{"formula": "silicon tantalum aluminum oxynitride glass (Si0.47Ta0.43Al0.1O1.198N0.645)", "xc": "HSE", "remark": "a learned potential made the glass", "computed band gap including tail states [eV]": 3.368}
{"formula": "Si0.8Al0.2Ox glass", "xc": "HSE", "remark": "a learned potential made the glass", "computed band gap including tail states [eV]": 6.08}
{"formula": "silicon tantalum oxynitride glass (Si0.71Ta0.29O1.481N0.442)", "xc": "HSE", "remark": "a learned potential made the glass", "computed band gap including tail states [eV]": 3.850}
{"formula": "La0.52Al0.36Si0.12Ox glass", "xc": "HSE", "remark": "a learned potential made the glass", "computed band gap including tail states [eV]": 5.249}